C2H6MnO6 (P21/c) / r2SCAN+U+rVV10 / largest local spin moment inside an integration sphere 4.28 μ_B / average spin splitting within 1 eV below the valence band maximum 0.005 eV / average spin splitting in the lowest 1 eV of unoccupied states 0.021 eV
hexagonal HfMn6GaSn5 (No. 187) / r2SCAN / largest local spin moment inside an integration sphere 3.49 μ_B / energy of the lowest competing magnetic order relative to the lowest altermagnetic order -30 meV per magnetic atom
hexagonal NiCu (No. 194) / r2SCAN / largest local spin moment inside an integration sphere 0.43 μ_B